Simulation summary

Cu₄TiS₄ in #121
functional: r2SCAN with spin–orbit coupling
intrinsic electron or hole concentration at 900 K: 5.2e+16 cm⁻³

pyrite-type ZnSe2 in Pa-3
functional: HSE06 with spin–orbit coupling
intrinsic electron or hole concentration at 900 K: 7.8e+15 cm⁻³

CdGaSbS in #160
functional: HSE06 with spin–orbit coupling
intrinsic electron or hole concentration at 600 K: 1e+16 cm⁻³
intrinsic electron or hole concentration at 900 K: 2e+17 cm⁻³